First-principles data

Within r2SCAN+rVV10, Cs3PuS3 (space group P-1) is found to have an occupied S 3p band center relative to the valence band maximum of -2.27 eV.

Within rev-vdW-DF2, cubic MoFeIrGe (space group No. 216) (remark: not the ground state) is found to have a volume of 13.8 Å³ per atom.

zirconium trisulfide (001) on top of lutetium oxide (110) was studied in r2SCAN+rVV10, where its work of separation equals 0.549 J/m², its shortest interfacial contact distance equals 2.90 angstrom and its interface dipole (ID) equals 0.0223 eV.

Within r2SCAN+rVV10, triclinic C16H10F2O3 (space group No. 2) is found to have an electron effective mass along [100] of 2.5 m_0, a conduction-band effective mass at 15° from [011] of 7.7 m_0 and a conduction-band effective mass at 8° from [01−1] of 30 m_0.

Heusler ScCu2Al was studied in r²SCAN, where its C_abs/V of a small sphere in water (400–700 nm) equals 20 μm²/μm³ and its C_abs/V of a small sphere in water (700–1350 nm) equals 5.7 μm²/μm³.

Within r2SCAN+D3(BJ)-ATM, Bi substituting for Te (site 2 of 3) in Cd4HgSe2Te3 (space group Cm) (1 in 9) is found to have a substitution energy E_sub of 1.44 eV.

Within HSE06, monoclinic K2BiSbS4 (space group No. 10) is found to have a calculated VBM–CBM gap of 1.63 eV.

Within r2SCAN+rVV10, amorphous Ge24Se65Te11 (remark: a learned potential made the glass) is found to have an electronic dielectric constant of 7.18 and a static dielectric constant ε0 of 12.4.

The (001) surface of monoclinic BeP2 (space group No. 14) (10.3 Å thick) was studied in LDA, where its VBM depth below vacuum equals 5.43 eV.

Within r²SCAN, orthorhombic Y5PdGa2 (space group No. 55) is found to have an Y 4d orbital occupancy per atom of 1.9, a centre of gravity of the occupied Y 4d states with respect to the Fermi energy of -1.62 eV, a Pd 4d orbital occupancy per atom of 9.2, a centre of gravity of the occupied Pd 4d states with respect to the Fermi energy of -3.85 eV, a Ga 4s orbital occupancy per atom of 1.2 and a centre of gravity of the occupied Ga 4s states with respect to the Fermi energy of -6.09 eV.

TiPN3 (space group Amm2) was studied in r²SCAN, where its formation enthalpy equals -0.97 eV/atom.

Within HSE06, the Cu self-interstitial in cubic La3Cu3Sb4 (space group No. 220) is found to have a (0/1+) level relative to the valence band maximum of 0.54 eV and a (0/1+) level's depth below the conduction band minimum of 0.00 eV.

Mn6CoRu (space group Cmmm) was studied in r²SCAN, where its real relative permittivity (n² − k²) at 633 nm equals 9.1 and its ε2 at 633 nm equals 28.

tetragonal LaPdBi2 (space group No. 129) was studied in r2SCAN+rVV10, where its centre of gravity of the occupied Bi 6s states with respect to the Fermi energy equals -10.91 eV, its Bi 6p orbital occupancy per atom equals 3.3 and its centre of gravity of the occupied Bi 6p states with respect to the Fermi energy equals -2.56 eV.

Within r2SCAN+rVV10, N incorporated on the S sublattice (site 2 of 3) in trigonal SnPtS3Te (space group No. 156) (substituted fraction x = 1/12) is found to have a substitution energy E_sub of 3.65 eV.

Within r2SCAN+U, cubic EuMn7O12 (space group No. 204) is found to have a Eu 5d contribution to N(EF) in states per eV per Eu atom of 0.012, a Eu 4f contribution to N(EF) in states per eV per Eu atom of 4.39, a Mn 3d contribution to N(EF) in states per eV per Mn atom of 0.19 and an O 2p contribution to N(EF) in states per eV per O atom of 0.10.

Within r²SCAN, trigonal YMg2Ga3 (space group No. 164) is found to have a volume of 20.0 Å³ per atom.

Al4CO4 (space group Cc) was studied in HSE06, where its calculated VBM–CBM gap equals 4.98 eV.

Within r²SCAN, the (10-14) surface of rhombohedral CsMgH3 (space group No. 166) (outermost layer half a layer of Mg2H2, subsurface 2 H) is found to have a shift of the outer Mg atoms toward the vacuum, relative to the slab midplane of 0.02 angstrom and a shift of the outer H atoms toward the vacuum, relative to the slab midplane of 0.72 angstrom.

Within r²SCAN, Ba2Rh4SnSb3 (space group P-4m2) is found to have a Sn 5p orbital occupancy per atom of 2.7, a centre of gravity of the occupied Sn 5p states with respect to the Fermi energy of -2.94 eV, a Sb 5s orbital occupancy per atom of 1.6, a centre of gravity of the occupied Sb 5s states with respect to the Fermi energy of -9.87 eV, a Sb 5p orbital occupancy per atom of 3.6 and a centre of gravity of the occupied Sb 5p states with respect to the Fermi energy of -3.44 eV.

Within r2SCAN+rVV10, K2TcI4Cl2 (space group C2/m) is found to have a K-site Vzz of -0.79 ×10²¹ V/m², an EFG asymmetry (K) of 0.32, a magnitude of CQ(K) of 1.15 MHz, a K NQR frequency ν_NQR (highest line) of 0.582 MHz, a Tc-site Vzz of -5.35 ×10²¹ V/m² and an EFG asymmetry (Tc) of 0.03.

monoclinic LiO2 (space group No. 14) was studied in PET-MAD-S 1.6 (machine-learned potential), where its lowest optical-branch frequency at the BZ center (negative for an imaginary mode) equals -38.53 cm⁻¹.

Within r2SCAN+rVV10, monoclinic K3Ca2NpSe6 (space group No. 12) is found to have a formation enthalpy of -1.76 eV/atom.

Within r²SCAN, MgNiIr4Ga2 (space group P4/mmm) is found to have a bulk modulus K of 232 GPa.